Crystal; Symmetry; System; Functional; Remark; Result
RbKHg2As2; P-3m1; at 300 K; r²SCAN+rVV10; -; "phonon frequency below which 50% of the heat is carried 36 cm⁻¹; phonon frequency below which 90% of the heat is carried 118 cm⁻¹"
beta-SnSe; -; -; HSE06+SOC; -; "intrinsic c-axis thermopower at 300 K 756 μV/K; intrinsic c-axis thermopower at 600 K 470 μV/K; intrinsic c-axis thermopower at 900 K 360 μV/K"
SnNiMn(11-20) surface; P6_3/mmc; 8.6 Å thin film; r²SCAN; -; "mean density of states in a window of roughly ±0.2 eV centred on E_F 0.505 states/eV per atom; spin polarization around the Fermi energy -26.72 %; maximum local spin moment 4.141 Bohr magnetons"
CuAu-ordered Ga2AsP; P-4m2; P vacancy, in the growth that favours it most; r²SCAN with HSE06 band edges; further charges may be stable; "E_form at the VBM (q = +3) 1.90 eV; E_form at the VBM (q = +2) 2.01 eV; E_form at the VBM (q = +1) 1.95 eV; E_form at the VBM (q = 0) 2.88 eV; E_form at the VBM (q = -1) 3.77 eV; E_form at the VBM (q = -2) 5.43 eV"
Nb3Ge(110) [Pm-3n]/PbSe(110) [Fm-3m] stack; -; -; r²SCAN+rVV10 with HSE06 band edges; this method failed a lab check: a barrier's change between two metals on one substrate; hole injection barrier 0.511 eV
SrErNpO6; P-31c; -; r²SCAN; -; "basal-plane hole effective mass 7.2 m₀; effective hole mass along the crystallographic c axis 3.2 m₀"
Nb5W; C2/m; -; PET-OMat-S (machine-learned potential); -; volume 17.9 Å³/atom
ThOBr; R-3m; -; r²SCAN+rVV10; -; interstitial electron count per f.u. 0.09
BiNa3S4; I-42m; -; r²SCAN; -; minimum optical phonon frequency ω_min at the Γ point (imaginary modes negative) 63.14 cm⁻¹
barite-type BeBaF4; -; holes; r²SCAN+SOC; The holes are so heavy that they may hop rather than move in bands, which the calculation assumes; "maximum S²σ/τ at 300 K 8.7 ×10¹⁰ W/(m K² s); maximum S²σ/τ at 600 K 10 ×10¹⁰ W/(m K² s); maximum S²σ/τ at 900 K 10 ×10¹⁰ W/(m K² s)"
VNp2Cs2Se6; C2/m; 237Np Mössbauer parameters; r²SCAN+rVV10; -; Np Mössbauer shift δ (w.r.t. NpAl2) 1 mm/s
Bi2Ca3Ba3SbH3; R32; at a pressure of 2 GPa; HSE03; -; calculated band-gap energy 0.96 eV
C12H8Cu3N14O6; P-1; -; r²SCAN+rVV10 shifted to the HSE06 gap; -; "direct-transition absorption onset at α = 1 × 10⁴ cm⁻¹ 3.20 eV; calculated onset energy in excess of the band gap E_g 0.51 eV; direct-transition absorption onset at α = 10 × 10⁴ cm⁻¹ 3.34 eV; linear absorption coefficient (direct transitions, 589 nm) 0.00 per μm; maximum theoretical PV efficiency for a 0.5-micrometer-thick absorber (direct absorption only) 2.3 %"
Ba8PN2; C2/m; -; r²SCAN+rVV10; metallic, and in good metals electrons carry most of the heat; "bulk/shear modulus ratio 2.64; longitudinal elastic wave velocity (v_l) 1.84 km/s; transverse sound velocity 0.92 km/s; v_m 1.03 km/s; Debye temp. 82 K; lower limit of lattice thermal conductivity 0.15 W m⁻¹ K⁻¹"
Th4Sb3Te; Cmmm; -; r²SCAN; -; "shear modulus 29 GPa; Young's modulus 78 GPa"
Heusler AlZrCo2; -; -; r²SCAN; -; volume 14.1 Å³/atom